First-principles data

monoclinic ordered Sc2Se0.5S2.5 [C2/m, #12]; r2SCAN; elastic constant (C44) 37.1 GPa; elastic constant (C55) 23.7 GPa; elastic constant (C66) 37.3 GPa; elastic constant (C15) -5.6 GPa; elastic constant (C25) -6.0 GPa; elastic constant (C35) -12.2 GPa
orthorhombic NbMg3N3F [Pmmm, #47]; r2SCAN; least plasma energy over polarisations 0.35 eV; ratio of the second-greatest to the greatest of the three principal plasma energies 0.37; share of sunlight that a flat surface absorbs 63 %; transmittance of daylight through a film 10 nm thick 93 %; plasmonic quality −ε1/ε2 at 633 nm 0.00; reflectance at 633 nm 8 %